DFT results

Compound & Space group & System & Theory & Remark & Result & experimental value \\
\hline
NaPr(SeO4)2 & P-1 & Na-on-Pr antisite (NaPr) & r2SCAN with HSE06 band edges & further charges may be stable; 4f levels left out & (2-/1-) charge transition level above the VBM 2.28 eV; (2-/1-) charge transition level below the CBM 3.50 eV & - \\
Fe2Ni9Zn & P4/mmm & - & DFT (r2SCAN) & - & G-modulus 99.7 GPa; modulus of elasticity in tension 257 GPa; Poisson coefficient 0.29; mass per unit volume 8.97 g cm⁻³; bulk modulus under hydrostatic loading 204 GPa; universal anisotropy factor A_U 1.0 & - \\
Ca2Au4Zn3In & P-4m2 & - & DFT (r2SCAN) & elastically unstable & stiffness coefficient c11 69.5 GPa; stiffness coefficient c12 75.6 GPa; stiffness coefficient c13 79.7 GPa; stiffness coefficient c33 115 GPa; stiffness coefficient c44 22.8 GPa; stiffness coefficient c66 19.6 GPa & - \\
SrLaMgTaO6 & Pc & vacancy on the Mg sublattice (VMg), at the chemical potential limit most favorable to the defect & r2SCAN with HSE06 band edges & - & formation energy at the VBM for charge state +1 3.44 eV; formation energy at the VBM for charge state 0 4.94 eV; formation energy at the VBM for charge state -1 5.71 eV & - \\
DySb2AsSe6 & P2_1/m & - & r2SCAN+rVV10 & - & E_f -0.69 eV per atom & - \\
RbNpO2(CO3) & Pmn2_1 & - & DFT (r2SCAN) & - & N_V (300 K) 5.1e+20 per cm³; energy separation to the next valence band of the same spin 0.00 eV; energy separation between the spin-up and spin-down valence-band maxima 1.75 eV & - \\
Co3Ni & P-6m2 & - & DFT-PBEsol & - & net magnetization 1.39 μB/atom & - \\
La(0001) (P6_3/mmc)/LaSeF(0001) (P6_3/mmc) Schottky contact & - & - & r2SCAN+rVV10 with HSE06 band edges & this method failed a lab check: a barrier's change between two metals on one substrate & E_c − E_F at the interface -0.139 eV; E_F − E_v at the interface 2.59 eV & - \\
Gd4Ni13C4 & Cmmm & - & DFT (r2SCAN) & - & stiffness coefficient c11 274 GPa; stiffness coefficient c12 141 GPa; stiffness coefficient c13 101 GPa; stiffness coefficient c22 258 GPa; stiffness coefficient c23 110 GPa; stiffness coefficient c33 271 GPa & - \\
X2-Sc2SiO5 & C2/c & - & DFT (r2SCAN) & - & mass per unit volume 3.51 g cm⁻³; energy relative to competing phases 15 meV/atom; cohesive energy 6.92 eV per atom & density 3.49 g/cm³ \\
Li3Cd2PtO6 & C2/m & - & DFT (r2SCAN) & - & μ_0M_s 0.088 T; spin polarisation P(E_F) -89 % & - \\
BaCaBiBr (10-11) & R-3m & film thickness 13.5 Å & r2SCAN+rVV10 & - & surface energy per unit area 0.57 J/m^2 & - \\
NbRuSb(110) (F-43m) covered by LaS(100) (Fm-3m) & - & - & r2SCAN+rVV10 & - & minimum distance across the interface d_min 2.78 angstrom; interface dipole potential -2.15 eV & - \\
C28H34CdN6O10 & P-1 & - & r2SCAN+rVV10 & - & CBM effective mass 23.00 m0 & - \\
NaNdTiO4 & P4/nmm & Nd-on-Na antisite (NdNa), at the chemical potential limit most favorable to the defect & r2SCAN with HSE06 band edges & further charges may be stable; The perfect crystal gains by a distortion that a defect or a carrier set off in another calculation, so it is probably unstable at 0 K, and these numbers are for the undistorted form & formation energy with the Fermi level at midgap -3.06 eV & - \\
Y4Ga2O9 & P2_1/c & H in an interstitial position (H_i) & DD-RSH-CAM & - & (1-/1+) charge transition level above the VBM 4.77 eV; (1-/1+) charge transition level below the CBM 2.12 eV & - \\
La6Sb3Se2S & C2/m & - & DFT-PBEsol & - & density of states N(E) averaged over approximately E_F ± 0.4 eV 0.458 states/eV per atom & - \\
IrPd2Bi4 & C2/m & - & DFT (r2SCAN) & - & calculated band gap in the presence of spin-orbit coupling 0.00 eV & - \\
Sc2GeSe & Pmmn & - & DFT-PBEsol & - & volume 20.1 A^3/atom & - \\
GaHfSbO6 & P4_2nm & - & hybrid DFT (HSE06) & - & calculated smallest direct gap 4.33 eV; calculated band gap in the presence of spin-orbit coupling 4.33 eV; calculated direct band gap with SOC 4.33 eV & - \\
Au3Zn4 & Immm & - & DFT (r2SCAN) & - & stiffness coefficient c11 120 GPa; stiffness coefficient c12 117 GPa; stiffness coefficient c13 119 GPa; stiffness coefficient c22 127 GPa; stiffness coefficient c23 122 GPa; stiffness coefficient c33 182 GPa & - \\
inverse spinel Mg2TiO4 & Imma & - & DFT (r2SCAN) & - & 3d orbital population per Ti atom (occupied states) 1.9; normalized first moment of the occupied Ti 3d projected density of states about the VBM -2.95 eV; 2p orbital population per O atom (occupied states) 5.2; normalized first moment of the occupied O 2p projected density of states about the VBM -1.89 eV & - \\
K3Nd3US8 & R-3m & - & r2SCAN+rVV10 & - & non-4f contribution to the total magnetic moment 0.00 μB per formula unit & - \\
amorphous SnO2–Ga2O3–In2O3 (69.3 mol% SnO2, 24.2 mol% Ga2O3, 6.5 mol% In2O3) & - & - & DFT (r2SCAN) & a learned potential made the glass & static relative permittivity ε_r 13.897 & - \\